Calculations on α-AgSO4 [C2/c] with r²SCAN yield a unit cell volume of 1260 Å³, a number of atoms in the cell of 96 and a volume per atom of 13.13 Å³.
Calculations on TiNb2Mn [Immm] with PBEsol yield a unit cell volume (Z = 2) of 122.4 Å³.
With PBE, we obtain for Co2Ni3Si10 [C2/m] a unit cell volume (Z = 2) of 391.1 Å³.
Calculations on ordered Ba0.5Sr0.5TiO3 [#6] with PBE yield a unit cell volume (10 atoms) of 128.8 Å³.
With LDA, we obtain for GaAlAsBi [P3m1] a unit cell volume of 105.0 Å³, a number of atoms in the cell of 4 and a volume per atom of 26.25 Å³.
Calculations on RbScNiN2 [#115] with PBEsol yield a unit cell volume of 90.20 Å³, a number of formula units Z of 1 and a volume per atom of 18.04 Å³.
With MACE-MPA-0 (machine-learned potential), we obtain for Sn5C3 [#215] a unit cell volume (8 atoms) of 162.9 Å³.
With r²SCAN, we obtain for Zr(SeO4)2 [Pnma] a unit cell volume (Z = 4) of 579.5 Å³.
With LDA, we obtain for Y5Ag [#123] a unit cell volume (Z = 1) of 163.1 Å³.
With PBEsol, we obtain for TaTi3Si4C8 [#160] a unit cell volume (hexagonal axes, 48 atoms) of 563.2 Å³.
With MACE-MPA-0+D3(BJ) (machine-learned potential), we obtain for titanium orthosilicate (TiSiO4) [#65] a unit cell volume of 109.2 Å³ and a number of atoms in the cell of 12.
With SevenNet-l3i5 (machine-learned potential), we obtain for ZrRuN2 [P-3m1] a unit cell volume of 46.73 Å³, a number of atoms in the cell of 4 and a volume per atom of 11.68 Å³.
With PBEsol, we obtain for Cs2Mg3SiAs4 [#21] a unit cell volume (Z = 2) of 552.3 Å³ and a volume per atom of 27.61 Å³.
Calculations on BiSbTe2 [#156] with PBE+D3 yield a unit cell volume (12 atoms) of 404.4 Å³.
With r2SCAN+rVV10, we obtain for TaGa [#123] a unit cell volume of 32.26 Å³ and a number of formula units Z of 1.
Calculations on TiIr5P [#123] with HSE06 yield a unit cell volume (7 atoms) of 99.00 Å³.
Calculations on Ge5C3 [#215] with optB88-vdW yield a unit cell volume (Z = 1) of 121.8 Å³.
Calculations on B2SeS2 [Cm] with r2SCAN+rVV10 yield a unit cell volume of 750.6 Å³ and a number of atoms in the cell of 30.
Calculations on Rb3K(BF4)4 [Pm] with r²SCAN yield a unit cell volume of 352.8 Å³ and a number of formula units Z of 1.
With r²SCAN, we obtain for RbLi2InCl6 [#148] a unit cell volume (hexagonal axes) of 840.4 Å³, a number of formula units Z of 3 and a volume per atom of 28.01 Å³.
Calculations on CaPb2O5 [#2] with SevenNet-0 (machine-learned potential) yield a unit cell volume of 245.3 Å³ and a number of atoms in the cell of 16.
With rVV10, we obtain for CdPbSeTe [P3m1] a unit cell volume of 279.7 Å³ and a number of atoms in the cell of 8.
With PET-OMat-S (machine-learned potential), we obtain for Eu2PdPtGe6 [#38] a unit cell volume (Z = 2) of 411.4 Å³.
Calculations on Ta2Co3Cu [#166] with WC yield a unit cell volume (hexagonal axes) of 225.4 Å³ and a number of formula units Z of 3.
With PET-OMAD-S (machine-learned potential), we obtain for Al3N2As [P3m1] a unit cell volume of 82.57 Å³ and a number of atoms in the cell of 6.
Calculations on SiO2 [I-42d] with r²SCAN yield a unit cell volume (12 atoms) of 178.9 Å³.
With r²SCAN, we obtain for Re7Os2Pt [#38] a unit cell volume of 290.6 Å³ and a number of atoms in the cell of 20.
Calculations on L21 AuAgZn2 with LDA yield a unit cell volume (16 atoms) of 236.0 Å³.
Calculations on Sc2CoRh3Sn2 [#69] with HSE06 yield a unit cell volume (Z = 4) of 511.3 Å³.
Calculations on MgCdSc3Ag [#139] with HSE06 yield a unit cell volume of 520.4 Å³ and a number of atoms in the cell of 24.
Calculations on Al4BSb5 [#44] with r2SCAN+rVV10 yield a unit cell volume (20 atoms) of 535.0 Å³.
With r²SCAN, we obtain for NaAuCdS2 [#156] a unit cell volume of 111.6 Å³ and a number of atoms in the cell of 5.